DFT results

With HSE06 hybrid DFT, we obtain for the bismuth manganese titanium oxide BiMnTiO₅ [Pbam] (temperature: 300) a share of the heat-carrying phonons' scattering that is by four-phonon collisions at 300 K by the Boltzmann equation in HSE06 of 18.9 % and a free path beyond which half of the heat is carried at 300 K by the Boltzmann equation in HSE06 of 3.0 nm.